Simulation summary

According to DFT (PBEsol), MgCd₄SeTe₄ in R3m has a formation energy per atom of -0.49 eV per atom.
According to r²SCAN with HSE06 band edges, PtSi on InAs(110) (remark: this method failed a lab check: a barrier's change between two contacts on one III–V crystal; this method failed a lab check: a barrier's change between two nitrides or other such compounds on Si or Ge) has an electron barrier height of -0.59 eV and a hole barrier height of 0.83 eV.
At the r²SCAN+rVV10 level, Te₇₆P₁₃Se₁₁ glass (remark: a learned potential made the glass) shows a density d of 5.36 g/cm3.
According to r2SCAN meta-GGA, HoCr₄Al₈ in I4/mmm has a B_0 of 98 GPa.
At the r²SCAN+rVV10 level, CaCuP(112̄4) in P6₃/mmc shows a surface formation energy of 1.21 J/m².
At the HSE06 hybrid DFT level, SrU(BO₃)₂ in R3̄ shows a calculated energy gap of 3.43 eV.
According to HSE06 hybrid DFT, NaBaPuCl₆ in P3̄1c has a calculated smallest valence-to-conduction band separation at the same k-point of 3.72 eV.
At the MACE-MPA-0 (machine-learned potential) level, Mn₂Pt₃Ni₂ in R3m shows a single-crystal elastic constant C44 of 67.35 GPa, a Poisson's ratio (Hill) of 0.332, an aggregate compressional wave velocity V_P of 4.417 km s⁻¹, an aggregate shear-wave velocity V_S of 2.216 km s⁻¹ and a θ_D from elastic constants of 306.7 K.